{"compound": "sodium manganese arsenide NaMn4As3", "space_group": "P4/mmm, No. 123", "method": "DFT (PBE)", "mass per unit volume [g/cc]": 5.39, "decomposition energy ΔEd (compound minus competing phases) [meV/atom]": 105, "cohesive energy [eV/atom]": 3.38, "N(EF) [per eV per atom]": 0.38}
{"compound": "lithium silver fluoride LiAgF5", "space_group": "P4/n, No. 85", "method": "r2SCAN meta-GGA", "mass per unit volume [g/cc]": 3.92, "decomposition energy ΔEd (compound minus competing phases) [meV/atom]": -1, "cohesive energy [eV/atom]": 2.89}
{"compound": "BeCN2", "space_group": "Cmc21, No. 36", "method": "r2SCAN meta-GGA", "mass per unit volume [g/cc]": 2.70, "decomposition energy ΔEd (compound minus competing phases) [meV/atom]": -82, "cohesive energy [eV/atom]": 5.84}
{"compound": "RbSbF4", "space_group": "P21/m", "method": "r2SCAN meta-GGA", "mass per unit volume [g/cc]": 4.36, "decomposition energy ΔEd (compound minus competing phases) [meV/atom]": -7, "cohesive energy [eV/atom]": 3.87}
{"compound": "CaSO4", "space_group": "P213, No. 198", "method": "r2SCAN meta-GGA", "mass per unit volume [g/cc]": 2.34, "decomposition energy ΔEd (compound minus competing phases) [meV/atom]": 125, "cohesive energy [eV/atom]": 5.00, "measured": "CaSO4 (Cmcm): cohesive energy = 2887.8 kJ/mol (298 K, enthalpy of atomisation at 298.15 K); CaSO4 (anhydrite, Cmcm): density = 2.98 g/cm³ (from specific gravity)"}
{"compound": "lutetium aluminum oxide LuAlO3", "space_group": "P63/mmc, No. 194", "method": "r2SCAN+rVV10", "mass per unit volume [g/cc]": 7.40, "decomposition energy ΔEd (compound minus competing phases) [meV/atom]": 91, "cohesive energy [eV/atom]": 6.97, "measured": "LuAlO3 (perovskite, Pnma): density = 8.34 g/cm³ (single crystal)"}
{"compound": "actinium chromium molybdenum oxide Ac2CrMoO6", "space_group": "P21/m, No. 11", "method": "r2SCAN+U", "mass per unit volume [g/cc]": 8.78, "decomposition energy ΔEd (compound minus competing phases) [meV/atom]": 18}
{"compound": "sodium gadolinium mercury oxide NaGdHgO3", "space_group": "P21/m, No. 11", "method": "r2SCAN meta-GGA", "mass per unit volume [g/cc]": 7.60, "decomposition energy ΔEd (compound minus competing phases) [meV/atom]": 13, "cohesive energy [eV/atom]": 4.48}
{"compound": "Li2PbGeS4", "space_group": "Cmmm", "method": "r2SCAN meta-GGA", "mass per unit volume [g/cc]": 4.65, "cohesive energy [eV/atom]": 3.44, "N(EF) [per eV per atom]": 0.074, "measured": "Li2PbGeS4 (tetragonal, I-42m): density = 4.244 g/cm³ (173 K, calculated from X-ray cell)"}
{"compound": "Mg2ZrSe4", "space_group": "Cmmm", "method": "r2SCAN meta-GGA", "mass per unit volume [g/cc]": 4.60, "decomposition energy ΔEd (compound minus competing phases) [meV/atom]": 33, "cohesive energy [eV/atom]": 4.23}
{"compound": "CsBaI3", "space_group": "Cmcm", "method": "r2SCAN+rVV10", "mass per unit volume [g/cc]": 4.27, "decomposition energy ΔEd (compound minus competing phases) [meV/atom]": 48, "cohesive energy [eV/atom]": 3.42, "measured": "CsBaI3 (phase not stated): density = 4.8 g/cm³ (single crystal, Eu-doped)"}
{"compound": "CuGe4P3", "space_group": "R3m, No. 160", "method": "DFT (PBE)", "mass per unit volume [g/cc]": 4.44, "decomposition energy ΔEd (compound minus competing phases) [meV/atom]": 28, "cohesive energy [eV/atom]": 3.65, "N(EF) [per eV per atom]": 0.064}
{"compound": "AgHgGaSe3", "space_group": "Cc", "method": "r2SCAN+rVV10", "mass per unit volume [g/cc]": 6.55, "decomposition energy ΔEd (compound minus competing phases) [meV/atom]": 21, "cohesive energy [eV/atom]": 2.92}
{"compound": "12R-Rb2LiFeF6", "space_group": "R-3m", "method": "r2SCAN+U", "mass per unit volume [g/cc]": 4.05, "decomposition energy ΔEd (compound minus competing phases) [meV/atom]": -10}
{"compound": "lithium yttrium copper selenide LiY2CuSe4", "space_group": "P3m1, No. 156", "method": "r2SCAN meta-GGA", "mass per unit volume [g/cc]": 4.84, "decomposition energy ΔEd (compound minus competing phases) [meV/atom]": 18, "cohesive energy [eV/atom]": 4.66}
{"compound": "potassium europium tantalum oxide KEu2TaO5", "space_group": "Immm, No. 71", "method": "DFT (PBE)", "mass per unit volume [g/cc]": 7.09, "decomposition energy ΔEd (compound minus competing phases) [meV/atom]": 10, "cohesive energy [eV/atom]": 5.91}
{"compound": "silver titanium oxide Ag2TiO3", "space_group": "C2/m, No. 12", "method": "r2SCAN+rVV10", "mass per unit volume [g/cc]": 6.60, "decomposition energy ΔEd (compound minus competing phases) [meV/atom]": 6, "cohesive energy [eV/atom]": 5.06}
{"compound": "thallium beryllium iodide TlBe2I5", "space_group": "P31m, No. 157", "method": "DFT (PBE)", "mass per unit volume [g/cc]": 4.38, "decomposition energy ΔEd (compound minus competing phases) [meV/atom]": 40, "cohesive energy [eV/atom]": 2.57}
{"compound": "barium neodymium zinc sulfide BaNd2ZnS5", "space_group": "I4/mcm, No. 140", "method": "r2SCAN meta-GGA", "mass per unit volume [g/cc]": 5.10, "decomposition energy ΔEd (compound minus competing phases) [meV/atom]": 14}
{"compound": "lithium strontium nitride LiSrN", "space_group": "Pnma, No. 62", "method": "r2SCAN+rVV10", "mass per unit volume [g/cc]": 3.67, "decomposition energy ΔEd (compound minus competing phases) [meV/atom]": -20, "cohesive energy [eV/atom]": 3.43}
{"compound": "Sr2HfS4", "space_group": "I4/mmm", "method": "r2SCAN+rVV10", "mass per unit volume [g/cc]": 4.47, "cohesive energy [eV/atom]": 5.39}
{"compound": "Li5Ta4Ir9Al2", "space_group": "R3m", "method": "DFT (PBE)", "mass per unit volume [g/cc]": 14.71, "decomposition energy ΔEd (compound minus competing phases) [meV/atom]": 32, "cohesive energy [eV/atom]": 6.27, "N(EF) [per eV per atom]": 0.35}
{"compound": "BiMnO(PO4)", "space_group": "P21/c, No. 14", "method": "r2SCAN+U", "mass per unit volume [g/cc]": 5.77, "decomposition energy ΔEd (compound minus competing phases) [meV/atom]": -11}
{"compound": "strontium nickel zinc silicide SrNiZnSi", "space_group": "Cmcm, No. 63", "method": "r2SCAN meta-GGA", "mass per unit volume [g/cc]": 5.17, "decomposition energy ΔEd (compound minus competing phases) [meV/atom]": 47, "cohesive energy [eV/atom]": 3.58, "N(EF) [per eV per atom]": 0.60}